Computed values

With r2SCAN+rVV10, we obtain for CdSn₂F₆·6H₂O (P-1) a constant-volume heat capacity at 50 K of 111 J/(mol K), a constant-volume heat capacity at 100 K of 205 J/(mol K), a constant-volume heat capacity at 200 K of 324 J/(mol K), a constant-volume heat capacity at 298 K of 394 J/(mol K), a constant-volume heat capacity at 600 K of 497 J/(mol K) and a constant-volume heat capacity at 1000 K of 556 J/(mol K).
With r²SCAN, we obtain for BLaS₃ (Pna2₁) a constant-volume heat capacity at 50 K of 28.0 J/(mol K), a constant-volume heat capacity at 100 K of 60.0 J/(mol K), a constant-volume heat capacity at 200 K of 89.0 J/(mol K), a constant-volume heat capacity at 298 K of 102.5 J/(mol K), a constant-volume heat capacity at 600 K of 117.0 J/(mol K) and a constant-volume heat capacity at 1000 K of 121.5 J/(mol K).
Calculations on lanthanum(III) molybdate (La2Mo3O12) (C2/c) with r²SCAN yield a constant-volume heat capacity at 50 K of 73 J/(mol K), a constant-volume heat capacity at 100 K of 163 J/(mol K), a constant-volume heat capacity at 200 K of 265 J/(mol K), a constant-volume heat capacity at 298 K of 320 J/(mol K), a constant-volume heat capacity at 600 K of 388 J/(mol K) and a constant-volume heat capacity at 1000 K of 410 J/(mol K). As measured, La2Mo3O12 (C2/c) has a heat capacity of 86 cal/(mol K) (273 to 307 K).
Calculations on MnS₂Se₂V₂ (C2/m) with r²SCAN yield a constant-volume heat capacity at 50 K of 35.0 J/(mol K), a constant-volume heat capacity at 100 K of 95.2 J/(mol K), a constant-volume heat capacity at 200 K of 146.3 J/(mol K), a constant-volume heat capacity at 298 K of 161.0 J/(mol K), a constant-volume heat capacity at 600 K of 170.8 J/(mol K) and a constant-volume heat capacity at 1000 K of 173.6 J/(mol K).
With r²SCAN, we obtain for scheelite-type strontium molybdate (SrMoO4) (I4₁/a) a constant-volume heat capacity at 50 K of 24.6 J/(mol K), a constant-volume heat capacity at 100 K of 58.8 J/(mol K), a constant-volume heat capacity at 200 K of 95.4 J/(mol K), a constant-volume heat capacity at 298 K of 114.0 J/(mol K), a constant-volume heat capacity at 600 K of 136.8 J/(mol K) and a constant-volume heat capacity at 1000 K of 144.6 J/(mol K). Measurements on it find a heat capacity of 117.1 J/(mol K) (298 K).
With r2SCAN+rVV10, we obtain for triniobium octachloride (Nb3Cl8) (P-3m1) a constant-volume heat capacity at 50 K of 50 J/(mol K), a constant-volume heat capacity at 100 K of 134 J/(mol K), a constant-volume heat capacity at 200 K of 220 J/(mol K), a constant-volume heat capacity at 298 K of 248 J/(mol K), a constant-volume heat capacity at 600 K of 267 J/(mol K) and a constant-volume heat capacity at 1000 K of 272 J/(mol K).
Calculations on CaI₈Rb₆ (R-3) with r2SCAN+rVV10 yield a constant-volume heat capacity at 50 K of 272 J/(mol K), a constant-volume heat capacity at 100 K of 340 J/(mol K), a constant-volume heat capacity at 200 K of 364 J/(mol K), a constant-volume heat capacity at 298 K of 370 J/(mol K), a constant-volume heat capacity at 600 K of 374 J/(mol K) and a constant-volume heat capacity at 1000 K of 374 J/(mol K).
With r2SCAN+rVV10, we obtain for ordered Ba₀.₂₅Ca₀.₇₅Se (P4/mmm) a constant-volume heat capacity at 50 K of 19.4 J/(mol K), a constant-volume heat capacity at 100 K of 37.0 J/(mol K), a constant-volume heat capacity at 200 K of 46.0 J/(mol K), a constant-volume heat capacity at 298 K of 48.0 J/(mol K), a constant-volume heat capacity at 600 K of 49.4 J/(mol K) and a constant-volume heat capacity at 1000 K of 49.8 J/(mol K).